Calculations on hexagonal Ba2Mn2Sb2O in P6_3/mmc, hexagonal with r2SCAN+rVV10 yield a heat capacity C_v at 50 K of 68.6 J/(mol K), a heat capacity C_v at 100 K of 121.1 J/(mol K), a heat capacity C_v at 200 K of 154.0 J/(mol K), a heat capacity C_v at 298 K of 163.8 J/(mol K), a heat capacity C_v at 600 K of 171.5 J/(mol K) and a heat capacity C_v at 1000 K of 173.6 J/(mol K). Calculations on monoclinic VPtS3Se in Pm, monoclinic (in the SnPtS3Se lattice) with PBEsol+DMFT yield a Sommerfeld parameter γ of 32.796 mJ/(mol K²). Calculations on amorphous SiO2-B2O3-GeO2 (24.2 mol% B2O3 and 13.7 mol% GeO2, balance SiO2) with r2SCAN+rVV10 (remark: a learned potential made the glass; the cells have voids) yield a vibrational entropy (300 K) of 1.73 k_B per atom and a phonon zero-point energy of 111 meV atom⁻¹. Calculations on amorphous Al0.8Si0.2OxNy (N/(N+O) = 0.5) with r2SCAN+rVV10 (remark: a learned potential made the glass) yield a vibrational entropy (300 K) of 1.46 k_B per atom and a phonon zero-point energy of 96.6 meV atom⁻¹. Calculations on V12GaSn3 in Pmmm with r2SCAN meta-GGA yield an energy above the ground-state hull of 20 meV atom⁻¹, a cohesive energy (E_coh) of 4.45 eV/atom, a density of states at the Fermi energy of 0.65 per eV per atom, an unrenormalised electronic heat capacity coefficient of 24.3 mJ/(mol K²), a ρ_calc of 7.03 g/cm³ and a spin-orbit-corrected formation energy per atom of -0.160 eV/atom. With r2SCAN meta-GGA, we obtain for tetragonal TaW in P4/nmm, tetragonal a frequency of the lowest Γ-point optical mode (negative values denote imaginary frequencies) of 120.1 1/cm, a mean coefficient of linear thermal expansion at T = 300 K of 5.200 ppm/°C, a Grüneisen parameter at 300 K of 1.657, a heat capacity at 300 K under constant pressure of 48.96 J/(mol K) and a third-law entropy at 298.15 K of 69.72 J/(mol K). With r2SCAN meta-GGA, we obtain for orthorhombic LaNi5Ge2 in Immm, orthorhombic an energy above the ground-state hull of 70 meV atom⁻¹, a cohesive energy (E_coh) of 4.75 eV/atom, a density of states at the Fermi energy of 0.62 per eV per atom, an unrenormalised electronic heat capacity coefficient of 11.76 mJ/(mol K²) and a ρ_calc of 8.25 g/cm³. Calculations on CuMnO2 in C2/m with harmonic phonons (r2SCAN, with PBEsol+U's Born charges) yield a r2SCAN first phonon gap ω_top/ω_bottom (no gap = 1) of 1, a vibrational zero-point energy at the r²SCAN level of 62.8 meV atom⁻¹, an entropy of lattice vibrations at 298 K at the r2SCAN level of 87.2 J/(mol K) and a molar heat capacity at constant volume at 298 K (harmonic, r²SCAN) of 77.6 J/(mol K). With PBEsol+DMFT, we obtain for Mo2O3 in R-3c (+0.5% uniaxial strain along [11-20]) a Sommerfeld parameter γ of 1.190 mJ/(mol K²). Calculations on tetragonal CrRh6Ru in P4/mmm, tetragonal with PBEsol+DMFT yield a Sommerfeld parameter γ of 51.792 mJ/(mol K²). With r2SCAN meta-GGA, we obtain for tetragonal BaAu2Ga6 in P4/mmm, tetragonal an energy above the ground-state hull of 117 meV atom⁻¹, a cohesive energy (E_coh) of 3.18 eV/atom, a density of states at the Fermi energy of 0.30 per eV per atom, an unrenormalised electronic heat capacity coefficient of 6.30 mJ/(mol K²), a ρ_calc of 8.43 g/cm³ and a spin-orbit-corrected formation energy per atom of -0.310 eV/atom. Calculations on monoclinic TiSnO4 in Cm, monoclinic with r2SCAN meta-GGA yield a vibrational entropy at 50 K of 4.2 J/(mol K), a vibrational entropy at 100 K of 20.4 J/(mol K), a vibrational entropy at 200 K of 62.4 J/(mol K), a vibrational entropy at 298 K of 101.4 J/(mol K), a vibrational entropy at 600 K of 189.6 J/(mol K) and a vibrational entropy at 1000 K of 262.2 J/(mol K).